{"compound": "rhombohedral BiO6Sr3", "space_group": "R-3, No. 148", "method": "DFT-r2SCAN", "unit cell volume (hexagonal axes) [Å³]": 1049, "number of atoms in the cell": 60, "volume per atom [Å³]": 17.48}
{"compound": "trigonal ordered InSe0.75S0.25", "space_group": "P3m1, No. 156", "method": "PET-OMAD-S+D3(BJ) (machine-learned potential)", "unit-cell volume (8 atoms) [Å³]": 214.2}